r2SCAN+rVV10 gives tetragonal AgHg2AlS4 in I-42m a calculated density of 5.95 g cm⁻³, an energy above the lowest-energy combination of other phases of 27 meV per atom and a cohesive energy of 3.13 eV atom⁻¹.

r²SCAN gives rhombohedral LiCaIrH6 in R3m a calculated density of 3.92 g cm⁻³, an energy above the lowest-energy combination of other phases of 140 meV per atom and a cohesive energy of 3.26 eV atom⁻¹.

PBEsol predicts that trigonal Ti2O3 (dititanium trioxide) in P-3m1 has a lowest optical-branch frequency at the BZ center (negative for an imaginary mode) of 129.7 cm^-1.

PBE gives cubic Mg4O(SO4)3 in P-43m an E_form of -2.0 eV atom⁻¹.

DD-RSH-CAM with spin-orbit coupling gives Tl4CdF6 in I4/mmm a computed DD-RSH-CAM minimum direct gap minus fundamental gap of 0.50 eV.

PBEsol gives tetragonal InAlSb2 in P-4m2 (remark: without LO-TO splitting) a highest Γ-point phonon frequency of 308 cm^-1.

Experimentally, undoped Ge0.8Si0.2 (alloy, Fd-3m) has a band gap of 0.86 eV (single crystal). r2SCAN0 gives the point defect Si_Ge⁰ (site 3 of 4) in monoclinic Ge4Si in C2/m (30 atoms per supercell) a computed largest energy gap near the Fermi level of 1.632 eV and a computed HOMO-LUMO gap of 1.632 eV.

r²SCAN gives full-Heusler Co2TaSi a mean atomic volume of 13 Å3/atom.

r²SCAN gives orthorhombic Rb5TlO4 in Cmc2_1 a calculated density of 4.68 g cm⁻³, an energy above the lowest-energy combination of other phases of 26 meV per atom and a cohesive energy of 2.89 eV atom⁻¹.

r2SCAN+rVV10 predicts that tetragonal Rb2PdBr4 (rubidium tetrabromopalladate(II)) in I4/mmm has a calculated density of 3.94 g cm⁻³, an energy above the lowest-energy combination of other phases of 1 meV per atom and a cohesive energy of 3.05 eV atom⁻¹.

r²SCAN gives Li2CN2 in I4/mmm a harmonic average of the effective mass of holes over crystal directions of 1.130 m_0.

r2SCAN+rVV10 predicts that monoclinic Ge2HBr·2H2O in Cm has a minimum CB to CB+1 separation ΔE_min around the CBM of 2.17 eV, a minimum splitting between the top two valence bands near the VBM of 0.01 eV and an average in-plane m_e* of 0.06 m_0.

Experimentally, SiO2 (amorphous) has a surface electron affinity of 0.9 eV (300 K, approximate). PBE predicts that the (110) surface of orthorhombic tridymite (SiO2) in C2221 (4.4 Å film) has a surface electron affinity (EA) of 3.0 eV.

LDA predicts that the (11-20) surface of RuIrSi4 in R-3m (6.0 Å film) has a DOS near E_F (about ±0.2 eV) of 0.452 states/eV per atom.

HSE06 predicts that Sr3ZnS4 in R3m has a computed minimum vertical gap between the valence and conduction bands of 2.20 eV.

r²SCAN predicts that orthorhombic Rb2O2 (dirubidium peroxide) in Pnma has a computed VBM–CBM gap of 2.8 eV.